First-principles data

* Sc2FeZn4Ge2 (I4/mmm): DFT-r2SCAN volume of the unit cell 304.3 Å³, number of formula units Z 2, volume per atom 16.90 Å³
* tetragonal Ag2InSn (P4/mmm, No. 123): r²SCAN+rVV10+SOC cell volume V 82.40 Å³, number of formula units Z 1, volume per atom 20.60 Å³
* cubic TiV (Pm-3m, No. 221): DFT-r2SCAN (remark: not the ground state; doubtful) unit cell volume (2 atoms) 30.30 Å³, volume per atom 15.15 Å³
* monoclinic CsCrF4 (C2/c, No. 15): r²SCAN+U+rVV10 cell volume 458.2 Å³, number of formula units Z 4
* MgZn2O3 (P3m1): DFT-r2SCAN conventional cell volume 71.03 Å³, number of formula units Z 1, volume per atom 11.84 Å³
* orthorhombic PbGe2Se3 (Immm, No. 71): DFT-PBEsol cell volume V (12 atoms) 285.4 Å³
* cubic ZnSc2Se4 (Fd-3m, No. 227): DFT-PBEsol unit-cell volume 1299 Å³, number of formula units Z 8, volume per atom 23.20 Å³
* CsRbK2Cd4As4 (C2/m): DFT-PBEsol volume of the unit cell (24 atoms) 745.0 Å³
* tetragonal Ga2STe2 (I4_1md, No. 109): DFT-HSE06 unit-cell volume 691.6 Å³, number of formula units Z 4, volume per atom 34.58 Å³
* tetragonal Ba4Sr4Ca4H5F19 (P-42m, No. 111): DFT-HSE06 volume of the unit cell (36 atoms) 599.4 Å³, volume per atom 16.65 Å³
* gamma''-NbNi3 (I4/mmm): DFT-r2SCAN volume of the unit cell 96.41 Å³, number of formula units Z 2
* cubic TaAlAg4 (F-43m, No. 216): r²SCAN+rVV10 cell volume V (24 atoms) 419.6 Å³, volume per atom 17.48 Å³
* CuCdIn (Fmmm): DFT-r2SCAN unit-cell volume (24 atoms) 451.7 Å³
* cubic TlCl (Pm-3m, No. 221): PBE0 unit cell volume (Z = 1) 58.22 Å³, volume per atom 29.11 Å³
* zinc blende GaN: DFT-PBEsol unit cell volume (8 atoms) 90.91 Å³
* monoclinic Na2CoO3 (C2/m, No. 12): DFT-r2SCAN volume of the unit cell 240.0 Å³, number of atoms in the cell 24, volume per atom 10.00 Å³
* orthorhombic BaMnO2 (Cmcm, No. 63): DFT-r2SCAN unit cell volume 269.3 Å³, number of formula units Z 4
* hexagonal PrCoNi3C (P6/mmm, No. 191): DFT-PBE volume of the conventional unit cell 154.4 Å³, number of atoms in the cell 12, volume per atom 12.87 Å³
* trigonal CoAuCuBi3 (P-3m1, No. 164): PET-MAD-S 1.6 (machine-learned potential) volume of the unit cell (12 atoms) 261.6 Å³, volume per atom 21.80 Å³
* Zr4CuNi (I422): DFT-PBEsol conventional cell volume 215.9 Å³, number of atoms in the cell 12
* tetragonal LuPO4 (I4_1/a, No. 88): DFT-PBE conventional cell volume 257.5 Å³, number of atoms in the cell 24, volume per atom 10.73 Å³
* monoclinic ordered Hg0.4Zn0.3Cd0.3S0.6Te0.4 (Cm, No. 8): Stillinger-Weber (force field) conventional cell volume 1060 Å³, number of atoms in the cell 40
* SmNbB4 (Cmmm): DFT-r2SCAN volume of the conventional unit cell 272.9 Å³, number of atoms in the cell 24
* trigonal InGaAlSb3 (P3m1, No. 156): N12 cell volume V (6 atoms) 183.8 Å³, volume per atom 30.63 Å³